## Ag5PSe4Br2 [Amm2]
r2SCAN+rVV10 results
m*h,b: 0.66 m0
hole effective mass along [001]: 1.6 m0
a-axis hole effective mass: 3.2 m0